Simulation summary

| crystal | space group | theory | net magnetization μ₀M with unconstrained spin directions [T] | energy of the FM state above the lowest magnetic order (collinear or noncollinear) [meV per magnetic atom] |
|---|---|---|---|---|
| Tc3CrCu3YO12 | #148 | r2SCAN+U | 0.19 | 176 |